We ran r2SCAN on AlSiP [R3m, no. 160] (remark: signs depend on the cell's orientation) and found that its electronic part of the linear electro-optic coefficient r33 is 2.07 pm/V, its electronic part of the linear electro-optic coefficient r13 is -0.25 pm/V, its electronic part of the linear electro-optic coefficient r51 is -0.24 pm/V and its electronic part of the linear electro-optic coefficient r22 is 0.05 pm/V. We ran r2SCAN+rVV10 on CsPt2S3 [R-3m, no. 166] and found that its bulk elastic modulus is 39 GPa. When SiTeI [C2/m, no. 12] is calculated with r2SCAN+rVV10, the average Si Bader charge is 0.97 e, the average Te Bader charge is -0.46 e and the average I Bader charge is -0.50 e. When Ag3Cr3TiS8 [Cm] is calculated with r2SCAN, the bulk elastic modulus is 65 GPa. When a neutral vacant Ga site (Va_Ga) in Zr3Ti2Ga3 [P63/mcm, no. 193] (gallium chemical potential at its upper limit) is calculated with r2SCAN, the formation energy E_f is 3.28 eV. When SrZnF4 [I41/a, no. 88] (ion: Mn2+, site: Sr) is calculated with r2SCAN+U, scaled to measurement, the Mn²⁺ luminescence energy from r2SCAN+U is 2.48 eV. When Co2HfSi [Cmcm, no. 63] is calculated with r2SCAN, the unsigned on-site spin magnetic moment (Co, w/ SOC) is 1.24 μB. We ran r2SCAN+rVV10 with HSE06 band edges on Sn replacing Bi (Sn_Bi) in BiScS3 [P21/m, no. 11] (at the chemical potential limit most favorable to the defect) and found that its formation energy (charge +1, Fermi level at VBM) is -0.28 eV, its formation energy (charge 0, Fermi level at VBM) is 0.54 eV and its formation energy (charge -1, Fermi level at VBM) is 1.41 eV. We ran r2SCAN on BaMg2AgGa [I4mm] and found that its reflectivity (450 nm) is 62 %, its reflectivity (550 nm) is 65 %, its reflectivity (633 nm) is 63 % and its reflectivity (650 nm) is 64 %. We ran r2SCAN+rVV10 on Cs3InP2 [P-1, no. 2] and found that its me* is 0.36 m_e. When Mn2VGe [Fm-3m, no. 225] is calculated with r2SCAN, the bulk elastic modulus is 109 GPa. We ran TASK on MgZnTe2 [P-4m2] (+0.5% biaxial strain in the (100) plane) and found that its computed minimum vertical band gap is 2.943 eV. We ran PBEsol on InAlO3 [R3m, no. 160] (uniaxial [11-20] strain of +1.5%) and found that its atomic volume is 11.0 Å^3/atom. We ran r2SCAN+U+rVV10 on KCdCo2Cl8 [P-1, no. 2] and found that its net magnetization is 0.00 μB/atom. We ran r2SCAN+rVV10 on La6MgTe8 [Fm-3m, no. 225] and found that its EFG Vzz (Mg) is 0.00 ×10²¹ V/m², its EFG Vzz (La) is -1.28 ×10²¹ V/m², its ηQ(La) is 0.66, its magnitude of the La quadrupole coupling constant is 6.39 MHz and its highest pure quadrupole resonance frequency of lanthanum is 1.31 MHz. We ran r2SCAN on Sr2Ni2Al [Immm, no. 71] and found that its atomic volume is 23.4 Å^3/atom. When C16Cl6F4 [P21/c, no. 14] is calculated with r2SCAN+rVV10, the mean Bader basin volume V_Bader of C is 8.6 Å3, the mean Bader basin volume V_Bader of Cl is 27.3 Å3 and the mean Bader basin volume V_Bader of F is 14.3 Å3. When melt-quenched amorphous (SnO2)0.722(In2O3)0.111(WO3)0.167 is calculated with r2SCAN+rVV10 (remark: a learned potential made the glass), the density is 6.585 g cm⁻³, the modulus of elasticity is 97.109 GPa, the cation coordination number (mean) is 5.708, the mean bond distance is 2.046 Å and the ΔEf is -1.826 eV atom⁻¹. We ran r2SCAN+rVV10 on Ba3V2S8 [R-3m, no. 166] (remark: has imaginary modes) and found that its wavenumber of the most imaginary phonon mode is -35 cm⁻¹, its maximum phonon frequency is 555 cm⁻¹ and its highest longitudinal-optic mode frequency at the Brillouin zone centre is 554 cm⁻¹. When Rb3TbAc2Se6 [C2/m, no. 12] is calculated with r2SCAN+rVV10, the me* is 0.56 m_e. When NbMn4Pt15 [P4/mmm, no. 123] is calculated with r2SCAN, the ρλ product along the least favorable axis is 19.0 ×10⁻¹⁶ Ω m² and the spin polarization of the current is 5 %. We ran r2SCAN on RhPd4In5 [P4/mmm, no. 123] and found that its magnetic moment on the rhodium atom is 0.17 μB. When Na4VO4(OH) [Pnma, no. 62] is calculated with r2SCAN, the formation energy is -2.10 eV atom⁻¹. We ran r2SCAN + SOC on Fe2MnGa [P4/mmm, no. 123] and found that its spin magnetisation is 1.87 T.